formula; space group; system; method; polycrystalline longitudinal elastic wave velocity vl [km/s]; vt (polycrystal) [km/s]; Debye temperature ΘD from the average sound velocity [K]; lab value
rock-salt CaTe; Fm-3m; +1% biaxial strain in the (001) plane; PBEsol; 4.010; 2.367; 246.8; -
L12 Pt₃Sn; Pm3̄m; at 12 GPa; PET-OMAD-S (machine-learned potential); 4.490; 2.075; 280.8; -
GeSiC₂; P4̄m2; -1% uniaxial strain along [001]; PBEsol; 9.589; 5.979; 881.2; -
LiIrAl₂; Fm3̄m; -; PET-OMAD-S (machine-learned potential); 5.106; 2.651; 371.6; -
rock-salt AgCl; -; -; LDA; 3.632; 1.194; 151.1; longitudinal speed of sound = 3.114 km/s (rock salt, 295 K, Hill average of single-crystal elastic constants, ultrasonic pulse), transverse speed of sound = 1.206 km/s (rock salt, 300 K, Hill average of single-crystal constants, ultrasonic pulse), Debye temperature = 180 K (calorimetric, fit at T near theta/2)
B3 AlP; -; -1.5% biaxial strain in the (001) plane; PBEsol; 8.005; 4.372; 533.7; unstrained AlP (F-43m): Debye temperature = 687 K (300 K)
MgAgAs-type TiPtGe; -; at 12 GPa; PET-OMAD-S (machine-learned potential); 5.285; 2.437; 323.1; -
cubic Rb₂Se; -; -; PBEsol; 2.744; 1.460; 139.7; -